DFT results

With r²SCAN, we obtain for Al₂GeO₄ [Ama2, no. 40] a calculated non-polar reference's band gap of 4.54 eV.
With r²SCAN, we obtain for Aurivillius-phase Nb₂Bi₂SrO₉ [Cmc2₁, no. 36] a calculated non-polar reference's band gap of 2.23 eV.